DFT results

According to PBEsol, CdHgSeTe (Pmm2) (+3% biaxial strain in the (010) plane, other dimensions held) has an energy difference ΔE with respect to the unstrained lattice of 16.21 meV/atom and an average of the two in-plane principal stresses (tension taken as positive) of 2.685 GPa. According to PBEsol, KAlF<sub>4</sub> (P4/mbm, #127) has a static dielectric constant ε<sub>0</sub> of 8.8. At the r2SCAN+U level, Mn2FeGaO6 (P1) shows a second-order elastic constant C<sub>45</sub> of -1.0 GPa, a second-order elastic constant C<sub>46</sub> of -8.6 GPa and a second-order elastic constant C<sub>56</sub> of 9.7 GPa. According to HSE06, the 3d5/2 core orbital of molybdenum in scheelite-type SrMoO<sub>4</sub> (I4<sub>1</sub>/a, #88) has a core-level-to-VBM binding energy difference of 228.29 eV. According to r²SCAN, Y<sub>4</sub>Co<sub>3</sub>Al<sub>16</sub> (P4/mmm, #123) has a free-carrier plasma energy without interband screening of 2.66 eV, a minimum unscreened plasma energy over polarizations of 1.42 eV, a first (lowest) plasmon energy of 15.56 eV, an opaque-surface solar absorptance α<sub>sol</sub> of 44 %, a T<sub>vis</sub> of a 10 nm film of 19 % and a spectral width of the indefinite-permittivity range of 0.00 eV. At the r2SCAN+rVV10 level, an YB<sub>6</sub>(110)/AgCl(100) junction (remark: this method failed a lab check: work of separation) shows an interfacial work of separation of 1.49 J/m^2. At the PET-OMat-S (machine-learned potential) level, TaCu<sub>2</sub>Zn<sub>3</sub> (P4/mmm, #123) shows a bulk modulus B<sub>0</sub> of 125 GPa. According to WC, CaY2InS (P4/mmm) has a DOS within ~0.2 eV of E<sub>F</sub> of 0.422 states/eV per atom, a G<sub>Hill</sub> of 38.29 GPa, a Hill-averaged Young's modulus of 95.07 GPa, an elastic stiffness constant C<sub>11</sub> of 168.0 GPa, an elastic stiffness constant C<sub>12</sub> of 18.18 GPa and an elastic stiffness constant C<sub>13</sub> of 12.25 GPa.